Calculated properties

GaRhO4 (#14) / r2SCAN / states at the Fermi level per eV per atom of its element (Ga 4s) 0.003 / states at the Fermi level per eV per atom of its element (Ga 4p) 0.005 / states at the Fermi level per eV per atom of its element (Rh 4d) 0.24 / states at the Fermi level per eV per atom of its element (O 2p) 0.093
Ni3Bi4 (#12) / r2SCAN / volume 21.6 Å³/atom
SrTa4O11 (#182), -1% uniaxial deformation along [1-100] / r2SCAN / theoretical smallest direct gap 4.129 eV
MgGa2GeN4 (#121), at a temperature of 300 K / r2SCAN / frequency below which heat is carried (50%) 96 cm-1 / frequency below which heat is carried (90%) 167 cm-1